{"formula": "Sn6Fe6Sc", "sg": "P6/mmm", "xc": "r2SCAN", "percent change in lattice parameter a per 1% change in volume": 0.35, "percentage lattice strain Δc/c at 1% volume dilatation": 0.30}
{"formula": "MgBaO2", "sg": "P4/nmm", "xc": "r2SCAN", "percent change in lattice parameter a per 1% change in volume": 0.28, "percentage lattice strain Δc/c at 1% volume dilatation": 0.44}
{"formula": "AgSb2F12", "sg": "P-1", "xc": "r²SCAN+rVV10", "percent change in lattice parameter a per 1% change in volume": 0.51, "percent change in lattice parameter b per 1% change in volume": 0.35, "percentage lattice strain Δc/c at 1% volume dilatation": 0.28}
{"formula": "Ag3Y3TeS8", "sg": "R-3m", "xc": "r2SCAN", "percent change in lattice parameter a per 1% change in volume": 0.21, "percentage lattice strain Δc/c at 1% volume dilatation": 0.59}